First-principles data

| Compound | Space group | Functional | Result |
|---|---|---|---|
| AgAlSSe | Cc | MACE-MPA-0 (machine-learned potential) | volume of the unit cell (Z = 4) 377.7 Å³; volume per atom 23.61 Å³ |
| GaBeB<sub>3</sub>O<sub>7</sub> | P2<sub>1</sub>/m, monoclinic | HSE06 | conventional cell volume 181.4 Å³; number of atoms in the cell 24 |
| Ba4ZrO6 | R-3c | r2SCAN | volume of the conventional unit cell (hexagonal axes, 66 atoms) 1214 Å³ |
| Ni<sub>3</sub>CaB | P4mm, tetragonal | optPBE-vdW | unit cell volume (Z = 1) 64.55 Å³ |
| Si<sub>2</sub>CGe | Pmn2<sub>1</sub>, orthorhombic | PBEsol | cell volume V (8 atoms) 117.0 Å³; volume per atom 14.62 Å³ |
| Ga3BNAs3 | Cm | r2SCAN | cell volume (16 atoms) 281.4 Å³ |
| ScICl | P-1, triclinic | rev-vdW-DF2 | volume of the conventional unit cell (Z = 4) 327.0 Å³; volume per atom 27.25 Å³ |
| lithium nickel phosphate | Imma, orthorhombic | r2SCAN+U | volume of the conventional unit cell 247.5 Å³; number of formula units Z 4; volume per atom 8.840 Å³ |